First-principles data

Compound	Symmetry	Theory	Result	experimental value
GaRu4Sc5	#123	DFT (r2SCAN)	energy above the convex hull 18 meV per atom; E_coh 5.45 eV per atom; total density of states (TDOS) at E_F 0.56 per eV per atom; unenhanced Sommerfeld coefficient γ 13.1 mJ/(mol K²); mass per unit volume 6.91 g/cm^3	-
Sc2MgNi3	P4/mmm	DFT (r2SCAN)	energy above the convex hull 52 meV per atom; E_coh 4.30 eV per atom; total density of states (TDOS) at E_F 0.58 per eV per atom; unenhanced Sommerfeld coefficient γ 8.22 mJ/(mol K²); mass per unit volume 5.35 g/cm^3	-
YbPmS3	#63	DFT (r2SCAN)	energy above the convex hull 21 meV per atom; total density of states (TDOS) at E_F 0.15 per eV per atom; unenhanced Sommerfeld coefficient γ 1.75 mJ/(mol K²); mass per unit volume 5.96 g/cm^3; total magnetization excluding the 4f moments of promethium 0.00 μB per formula unit; formation enthalpy with spin-orbit coupling -2.232 eV per atom	-
ZnTi2ScC	#123	DFT (r2SCAN)	energy above the convex hull 88 meV per atom; E_coh 5.02 eV per atom; total density of states (TDOS) at E_F 0.45 per eV per atom; unenhanced Sommerfeld coefficient γ 5.25 mJ/(mol K²); mass per unit volume 4.69 g/cm^3	-
VBaSi2O7	#63	r2SCAN+U	Cv (T = 50 K) 30 J/(mol K); Cv (T = 100 K) 78 J/(mol K); Cv (T = 200 K) 145 J/(mol K); Cv (T = 298 K) 186 J/(mol K); Cv (T = 600 K) 240 J/(mol K); Cv (T = 1000 K) 261 J/(mol K)	-
BaAl4O7	Pnma	DFT (r2SCAN)	S_vib at 50 K 22 J/(mol K); S_vib at 100 K 62 J/(mol K); S_vib at 200 K 143 J/(mol K); S_vib at 298 K 214 J/(mol K); S_vib at 600 K 378 J/(mol K); S_vib at 1000 K 520 J/(mol K)	-
AlBeCuSi2S7	#144	r2SCAN, harmonic	ω_upper/ω_lower of the lowest phonon gap (r2SCAN, 1 if none) 1.02; zero-point energy (r2SCAN) 55.4 meV per atom; entropy of lattice vibrations at 298 K at the r2SCAN level 280 J/(mol K)	-
VHfS4	#10	PBEsol+DMFT	coefficient of the T-linear term in the electronic heat capacity 25.332 mJ/(mol K²)	-
Ba(BrO3)2 (barium bromate)	#15	DFT (r2SCAN)	S_vib at 50 K 31.5 J/(mol K); S_vib at 100 K 86.4 J/(mol K); S_vib at 200 K 172.8 J/(mol K); S_vib at 298 K 237.6 J/(mol K); S_vib at 600 K 371.7 J/(mol K); S_vib at 1000 K 480.6 J/(mol K)	Ba(BrO3)2 (phase not stated): standard entropy 242.67 J/(mol K)
PtVGe	#11	PBEsol+DMFT	coefficient of the T-linear term in the electronic heat capacity 5.028 mJ/(mol K²)	-
V2GeN	#194	PBEsol+DMFT	coefficient of the T-linear term in the electronic heat capacity 12.712 mJ/(mol K²)	-
YFeIn5	P4/mmm	PBEsol+DMFT	coefficient of the T-linear term in the electronic heat capacity 16.296 mJ/(mol K²)	-